Calculated properties

* V₅Cr in P4/mmm: WC calculated band gap 0.00 eV
* Rb₂O₂ in Cmce: r2SCAN meta-GGA energy above hull 0.0 meV/atom, cohesive energy 2.92 eV/atom, density 3.82 g/cm³; vs expt.: Rb2O2 (Immm): density 3.65 g/cm³ (273 K)
* SrZnAsF in P4/nmm: a photovoltaic cell's simulation (drift-diffusion, with HSE06's gap and AMSET on r2SCAN's bands) cell efficiency under the laser at 450 nm 21.34 %, fill factor under the laser at 450 nm 73 %, short-circuit current per watt under the laser at 450 nm 316 mA/W, open-circuit voltage under the laser at 450 nm 0.92 V
* TlAg₂NiF₈ in P2/m: r2SCAN+U hole mass (along b) 0.75 m_e, hole mass (along [101]) 1.5 m_e
* cubic CaF₂, O_F–La_Ca center: PBE0 binding energy (positive if they attract) (La_Ca(+1) + O_F(0) → La_Ca–O_F(+1)) 0.04 eV, binding energy (positive if they attract) (La_Ca(+1) + O_F(-1) → La_Ca–O_F(0)) 1.23 eV
* Sc₆CBi₂ in Fm3̄m: r2SCAN meta-GGA states at Fermi level with spin-orbit coupling 0.53 per eV per atom
* C₉H₆EuN₃O₇ in P1̄: r2SCAN+rVV10 net moment 0.23 μB/atom
* alpha-Al2O3 in R-3c, C on O's site next to C on O's site: r2SCAN meta-GGA (remark: a level of C_O–C_O may be missing) metastable transition level above valence band (+3/+2) -0.11 eV, metastable transition level above valence band (-2/-3) 5.40 eV
* NaCu₂VSe₄ in P4̄2m, with the lattice vectors of AgCu₂VSe₄: r2SCAN meta-GGA calculated band gap 0.97 eV
* YbNb(BO₃)₂ in R3̄: HSE06 hybrid DFT calculated band gap 0.00 eV
* Sc₅Pd₂Bi in I4/mcm: r2SCAN meta-GGA states at Fermi level with spin-orbit coupling 0.64 per eV per atom
* Zr₂Co₃Zn in R3̄m: r2SCAN meta-GGA absorption of a small sphere in water (400 to 700 nm) 13 μm²/μm³, absorption of a small sphere in water (700 to 1350 nm) 4.1 μm²/μm³
* Ti₂W₃ in R3̄m, (0001) biaxial strain, ε = +1%: EAM (force field) volume 17.0 Å³/atom
* Sr₆Sc₂Al₄O₁₅ in C2, Mg_Al, Wyckoff position 4c at (0.19, 0.04, 0.76): r2SCAN with HSE06 band edges (remark: further charges may be stable) transition level above valence band (0/-1) 1.39 eV, transition level below conduction band (0/-1) 4.39 eV
* La₂AgAl₃ in P6₃/mmc: r2SCAN meta-GGA resistivity times mean free path along worst axis 23.8 ×10⁻¹⁶ Ω m²
* Ca₂GeB₂O₇ in P4̄2₁m: r2SCAN meta-GGA (remark: signs depend on the cell's orientation) Pockels coefficient (r63) -0.11 pm/V, Pockels coefficient (r41) -0.08 pm/V
* YTiPd₆ in P4/mmm: r2SCAN meta-GGA interband ε2 (0.5 eV) 3.4, interband ε2 (0.75 eV) 8.3, interband ε2 (1 eV) 8.5, interband ε2 (1.25 eV) 21, interband ε2 (1.5 eV) 34, interband ε2 (2 eV) 40
* BaLaAuTeSe2 in Cmcm, interstitial H, in the growth that favours it most: r2SCAN+rVV10 with HSE06 band edges formation energy with Fermi level in mid gap 1.76 eV
* BaNiSn3 in I4mm: r2SCAN meta-GGA electron phonon coupling lambda 0.33, three lowest branches share of lambda 25 %, superconducting temperature 0.00 K, superconducting temperature anisotropic 0.00 K, Sommerfeld coefficient with phonon enhancement 6.2 mJ/(K² mol of formula units), states of both spins at Fermi level 0.40 per eV per atom
* CuCo₂O₄ in R3m: r2SCAN+U volume 9.5 Å³/atom
* 3R-MoSe₂: PET-MAD-S 1.6+D3(BJ) (machine-learned potential) lowest optical phonon at the zone centre (negative if imaginary) 159.7 cm⁻¹
* La0.5Bi0.5AlO3/La0.5Y0.5AlO3 on La0.5Y0.5AlO3(001): a dielectric-dependent hybrid + spin-orbit coupling (remark: this method failed a lab check: barrier for electrons) electron barrier from the first layer into the second 2.457 eV
* hafnon (HfSiO₄), P_Si–N_O center: HSE06 hybrid DFT (remark: N_O–P_Si(+5) may not be converged) net spin moment (charge +5) 1 μB
* ordered Sr₀.₈Ca₀.₂S in I4/mmm, absolute temperature 600 K: r2SCAN+rVV10 frequency below which heat is carried (50%) 61 cm-1, frequency below which heat is carried (90%) 126 cm-1